DFT results

| Compound | Space group | System | Method | Remark | Result |
|---|---|---|---|---|---|
| ZnCaBaP₂ | Cmc2₁, no. 36 | La substituting for Ba (La_Ba) | HSE | - | transition level above valence band (+1/0) 1.18 eV; transition level below conduction band (+1/0) 0.02 eV |
| ordered BaSe₀.₂₅S₀.₇₅ | Cmmm, no. 65 | Se vacancy defect (Vac_Se) | DD-RSH-CAM | further charges may be stable | transition level above valence band (+2/+1) 2.26 eV; transition level below conduction band (+2/+1) 1.46 eV; transition level above valence band (+1/0) 3.41 eV; transition level below conduction band (+1/0) 0.31 eV |
| BeP2 | C2/c | interstitial H | r2SCAN with HSE06 band edges | - | transition level above valence band (+1/-1) 1.19 eV; transition level below conduction band (+1/-1) 0.36 eV |
| rutile GeO2 | P42/mnm | Ge vacancy | r²SCAN | v_Ge(0) can rearrange into a lower defect; the host may rearrange around v_Ge(0); the host may rearrange around v_Ge(-1); v_Ge can rearrange into a lower defect | transition level above valence band (0/-1) 0.78 eV |
| Ca3BN3 | P4/mmm | O on N's site, site 1c at 0.5 0.5 0 | HSE | - | transition level above valence band (+1/0) 1.30 eV; transition level below conduction band (+1/0) 0.02 eV |
| InMgCuTe₃ | Cm, no. 8 | F substituting for Te (F_Te), 2a site at (0.84, 0, 0.6) | HSE | - | transition level above valence band (+1/0) 0.73 eV; transition level below conduction band (+1/0) 0.69 eV; transition level above valence band (0/-1) 0.76 eV; transition level below conduction band (0/-1) 0.66 eV |
| BaAl4O7 | Pnma | interstitial Ba | r2SCAN with HSE06 band edges | further charges may be stable | transition level above valence band (+2/+1) 5.16 eV |
| V₂SrO₆ | C2/m, no. 12 | La substituting for Sr (La_Sr) | HSE | The perfect crystal gains by a distortion that a defect or a carrier set off in another calculation, so it is probably unstable at 0 K, and these numbers are for the undistorted form | transition level above valence band (+1/0) 2.83 eV; transition level below conduction band (+1/0) 1.16 eV |
| akimotoite (MgSiO₃) | R3̄, no. 148 | Li substituting for Mg (Li_Mg) | DD-RSH-CAM | further charges may be stable | transition level above valence band (+1/0) 2.08 eV; transition level below conduction band (+1/0) 8.12 eV; transition level above valence band (0/-1) 2.41 eV; transition level below conduction band (0/-1) 7.79 eV |
| monoclinic ZrO2 | P21/c | Ga on Zr's site next to Si on Zr's site | r²SCAN | the host may rearrange around Ga_Zr–Si_Zr(+1); a level of Ga_Zr–Si_Zr may be missing | transition level above valence band (+1/0) 0.00 eV |
| double perovskite MoZnBa₂O₆ | - | N substituting for O (N_O) | DD-RSH-CAM | - | transition level above valence band (+3/+2) 2.08 eV; transition level below conduction band (+3/+2) 2.43 eV |
| MgAs₄ | P4₁2₁2, no. 92 | C substituting for As (C_As), 8b site (0.07, 0.68, 0.8) | r2SCAN with HSE06 band edges | - | transition level above valence band (+1/0) 0.36 eV; transition level below conduction band (+1/0) 1.11 eV; transition level above valence band (0/-1) 0.46 eV; transition level below conduction band (0/-1) 1.01 eV |